Crystal; Symmetry; Functional; Result
Cs2LiNiCl6; P-3m1; r2SCAN+U+rVV10; "states at the Fermi level per eV per atom of its element (Ni 3d) 0.60; states at the Fermi level per eV per atom of its element (Cl 3p) 0.50"
Mo2PtC; P-3m1; DFT (r2SCAN); "states at the Fermi level per eV per atom of its element (Mo 4d) 0.97; states at the Fermi level per eV per atom of its element (Pt 5d) 0.57; states at the Fermi level per eV per atom of its element (C 2p) 0.14"
La8Ge5S; I-4, #82; DFT (r2SCAN); "states at the Fermi level per eV per atom of its element (La 5d) 0.99; states at the Fermi level per eV per atom of its element (La 4f) 0.085; states at the Fermi level per eV per atom of its element (Ge 4s) 0.008; states at the Fermi level per eV per atom of its element (Ge 4p) 0.13; states at the Fermi level per eV per atom of its element (S 3p) 0.050"
Pd3GaSn2; Cmcm, #63; DFT (r2SCAN); "states at the Fermi level per eV per atom of its element (Pd 4d) 0.19; states at the Fermi level per eV per atom of its element (Ga 4s) 0.065; states at the Fermi level per eV per atom of its element (Ga 4p) 0.26; states at the Fermi level per eV per atom of its element (Sn 5s) 0.059; states at the Fermi level per eV per atom of its element (Sn 5p) 0.46"